{"compound": "Mg2NbN3", "space_group": "C2/c, monoclinic", "system": "carbon-on-nitrogen substitution, site 8f at 0.16 0.43 0.07, in the growth that favours it most", "method": "r2SCAN with HSE06 band edges", "remark": "further charges may be stable", "formation energy at the VBM for charge state 0 [eV]": 2.30, "formation energy at the VBM for charge state -1 [eV]": 2.88}
{"compound": "Ag3Cu3P2S8", "space_group": "P1, triclinic", "system": "cadmium-on-silver substitution, site 1a at 0.01 0.47 0.74, in the growth that favours it most", "method": "r2SCAN with HSE06 band edges", "remark": "further charges may be stable", "formation energy at the VBM for charge state +1 [eV]": -0.21, "formation energy at the VBM for charge state 0 [eV]": 1.74, "formation energy at the VBM for charge state -1 [eV]": 3.61}
{"compound": "BaZnO2", "space_group": "P3121, trigonal", "system": "barium self-interstitial, in the growth that favours it most", "method": "r2SCAN with HSE06 band edges", "remark": "further charges may be stable", "formation energy at the VBM for charge state 0 [eV]": 6.32}
{"compound": "Bi3(TeO6)(BO3)", "space_group": "P63, hexagonal", "system": "boron vacancy, in the growth that favours it most", "method": "r2SCAN with HSE06 band edges", "formation energy at the VBM for charge state +3 [eV]": 1.84, "formation energy at the VBM for charge state +2 [eV]": 0.98, "formation energy at the VBM for charge state +1 [eV]": 1.78, "formation energy at the VBM for charge state 0 [eV]": 3.48, "formation energy at the VBM for charge state -1 [eV]": 4.72, "formation energy at the VBM for charge state -2 [eV]": 6.52}